Calculated properties

| Crystal | Symmetry | System | Theory | Result |
|---|---|---|---|---|
| Br<sub>2</sub>CdCl<sub>2</sub>In<sub>2</sub> | C2/m, No. 12 | - | r²SCAN+SOC | spin-orbit-induced spin splitting in the valence band 0.00 meV; valence-band spin-splitting strength α<sub>v</sub> 0.00 eV Å; conduction-electron spin splitting 0.00 meV; conduction band spin splitting parameter α<sub>c</sub> 0.00 eV Å |
| Bi<sub>2</sub>SSe<sub>2</sub> | Pnma, No. 62 | antisite sulfur on the bismuth sublattice (SBi), 4c site (0.01, 0.25, 0.17), most favorable growth conditions for this defect | r²SCAN+rVV10 with HSE06 band edges | E<sub>form</sub> at the VBM (q = +1) 0.48 eV; E<sub>form</sub> at the VBM (q = 0) 1.48 eV; E<sub>form</sub> at the VBM (q = -1) 1.56 eV |
| Ga<sub>2</sub>In<sub>5</sub>Zr<sub>4</sub> | P2/m, No. 10 | - | r2SCAN | (ρλ)_max (worst transport axis) 49.5 ×10⁻¹⁶ Ω m² |
| C<sub>4</sub>H<sub>12</sub>GaNO | P2<sub>1</sub>/c, No. 14 | - | HSE06 | computed electronic band gap 6.00 eV |
| C<sub>15</sub>H<sub>18</sub>N<sub>2</sub>O<sub>5</sub> | P-1, No. 2 | - | r²SCAN+rVV10 | number of electrons in occupied 2p states per C atom 2.7; barycentre of the filled part of the C 2p band referenced to the valence band edge E<sub>v</sub> -4.93 eV; number of electrons in occupied 1s states per H atom 0.6; barycentre of the filled part of the H 1s band referenced to the valence band edge E<sub>v</sub> -6.23 eV; number of electrons in occupied 2p states per O atom 4.8; barycentre of the filled part of the O 2p band referenced to the valence band edge E<sub>v</sub> -4.31 eV |
| NbS<sub>4</sub>Te | P-1, No. 2 | - | r²SCAN+rVV10 and r²SCAN | centre of the most intense infrared absorption band 231 cm^-1; intensity of the strongest IR band 386 km/mol; total IR intensity 1007 km/mol; maximum polar-mode LO frequency ω<sub>LO</sub> 543 cm^-1 |
| C<sub>14</sub>H<sub>8</sub>Cl<sub>2</sub>CuO<sub>4</sub> | P2<sub>1</sub>/c, No. 14 | - | HSE06 | maximum absolute site-projected moment within Cu spheres 0.73 μ_B |
| C<sub>14</sub>H<sub>10</sub>MnN<sub>6</sub>O<sub>4</sub> | Cc, No. 9 | - | r²SCAN+rVV10 | m*<sub>DOS</sub> (electrons) 7.2 mₑ; effective DOS N<sub>c</sub> (T = 300 K) 4.8e+20 cm^-3; ΔE to next CB (same spin) 0.01 eV; hole DOS effective mass 13 mₑ; effective density of states at the valence band edge at 300 K 1.1e+21 cm^-3; splitting between the top valence band and the next same-spin band 0.18 eV |
| Sr3In2As4 | C2/m | - | r²SCAN+rVV10 shifted to the HSE06 gap | static refractive index n(0) 3.09; ion-clamped dielectric constant 9.56; n at 589 nm 3.59; long-wavelength birefringence 0.245; 589 nm birefringence 0.530; threshold energy for direct absorption of 1 per micrometer 1.02 eV |
| Al<sub>6</sub>Ni<sub>5</sub>Ru | Cmmm, No. 65 | - | r2SCAN | hyperbolic bandwidth 0.00 eV; mean imaginary part of the interband dielectric function from 800 to 2500 nm 31 |
| Ti4Fe | I4/m | +1.6% biaxial strain in the (001) plane, other dimensions held | r2SCAN | minimum optical phonon frequency ω<sub>min</sub> at the Γ point (imaginary modes negative) 77.57 cm^-1 |
| SrMg10Zn2 | Fmmm | - | r2SCAN | Sr 4d contribution to N(E<sub>F</sub>) in states per eV per Sr atom 1.04; Zn 3d contribution to N(E<sub>F</sub>) in states per eV per Zn atom 0.004 |
| AlO<sub>5</sub>Sr<sub>2</sub>V | Ima2, No. 46 | 300 K | r²SCAN+U | κ<sub>lat</sub> (a axis) 3.4 W/(m·K); κ<sub>L</sub>,b 4.9 W/(m·K); κ<sub>lat</sub> (c axis) 5.7 W/(m·K) |
| Sr2Pt4Al3Ge | P-4m2 | - | r2SCAN | unscreened free-carrier plasma energy ħω_p 4.66 eV; lowest unscreened intraband plasma energy over electric-field directions 2.96 eV; lowest-energy plasmon 12.46 eV; LSPR quality factor −ε′/ε″ (λ = 633 nm) 0.53; percentage of solar radiation absorbed by an opaque slab 33 %; luminous transmittance T<sub>lum</sub> for a 10 nm thin film 30 % |
| MoSeS | P-6m2 | - | r²SCAN+rVV10 | bulk modulus 54 GPa |
| AuBaBi<sub>2</sub>Pt | - | film with its surfaces parallel to the (100) planes, thickness: approx. 10 Å, indexing: ordered cell, substitution: As for outermost Bi | PBEsol | mean NN distance 2.793 Å; geometric thickness (center to center of the outermost atoms) 7.546 Å; separation between a replacement atom and the closest atom in the rest of the thin film 2.431 Å |